First-principles data

r2SCAN predicts that Y11Ni4Al9 (Cmmm) has a bulk elastic modulus of 74 GPa.
r2SCAN predicts that Zr6AgAs2 (P-62m) has a bulk elastic modulus of 125 GPa.